Computed values

Q: What does PET-OMAD-S (machine-learned potential) give for ZrTiN2 (Pmmn)?
A: The lowest zone-center optical phonon frequency (negative if imaginary) is 164.7 cm-1, the mean linear thermal expansivity at 300 K is 7.346 ppm/K, the Gruneisen gamma at 300 K is 1.806, the constant-pressure heat capacity at 300 K is 77.88 J/(mol K) and the entropy at 298.15 K is 71.76 J/(mol K).

Task: estimate the DFT (r2SCAN) result for Ga2AlBN4 (P-42m).
Answer: lowest zone-center optical phonon frequency (negative if imaginary) 217.2 cm-1, mean linear thermal expansivity at 300 K 3.523 ppm/K, Gruneisen gamma at 300 K 0.935, constant-pressure heat capacity at 300 K 122.40 J/(mol K) and entropy at 298.15 K 91.84 J/(mol K)

Task: estimate the PET-OMAD-S (machine-learned potential) result for GeSi3 (No. 63).
Answer: lowest zone-center optical phonon frequency (negative if imaginary) 71.37 cm-1, mean linear thermal expansivity at 300 K 2.690 ppm/K, Gruneisen gamma at 300 K 0.396, constant-pressure heat capacity at 300 K 83.48 J/(mol K) and entropy at 298.15 K 92.68 J/(mol K)

Q: What does PET-OMAD-S (machine-learned potential) give for VAlO4 (No. 63)?
A: The lowest zone-center optical phonon frequency (negative if imaginary) is 191.6 cm-1, the mean linear thermal expansivity at 300 K is 6.089 ppm/K, the Gruneisen gamma at 300 K is 0.729, the constant-pressure heat capacity at 300 K is 103.26 J/(mol K) and the entropy at 298.15 K is 84.36 J/(mol K).

Task: estimate the DFT (PBEsol) result for AlPSe4 (No. 82).
Answer: lowest zone-center optical phonon frequency (negative if imaginary) 55.21 cm-1, mean high-frequency relative permittivity 7.308, mean linear thermal expansivity at 300 K 13.74 ppm/K, Gruneisen gamma at 300 K 0.573, constant-pressure heat capacity at 300 K 136.14 J/(mol K) and entropy at 298.15 K 208.08 J/(mol K)

Task: estimate the DFT (PBEsol) result for Mg3SSe2 (Immm).
Answer: lowest zone-center optical phonon frequency (negative if imaginary) 106.9 cm-1, mean linear thermal expansivity at 300 K 16.21 ppm/K, Gruneisen gamma at 300 K 1.684, constant-pressure heat capacity at 300 K 142.80 J/(mol K) and entropy at 298.15 K 184.68 J/(mol K)

Q: What does DFT (r2SCAN) give for Sc2Te3 (Immm)?
A: The lowest zone-center optical phonon frequency (negative if imaginary) is 54.48 cm-1, the mean linear thermal expansivity at 300 K is 12.80 ppm/K, the Gruneisen gamma at 300 K is 1.036, the constant-pressure heat capacity at 300 K is 121.45 J/(mol K) and the entropy at 298.15 K is 203.65 J/(mol K).

Q: What does DFT (r2SCAN) give for NbSi (Cmcm)?
A: The lowest zone-center optical phonon frequency (negative if imaginary) is 186.6 cm-1, the mean linear thermal expansivity at 300 K is 7.539 ppm/K, the Gruneisen gamma at 300 K is 1.865, the constant-pressure heat capacity at 300 K is 44.18 J/(mol K) and the entropy at 298.15 K is 48.18 J/(mol K).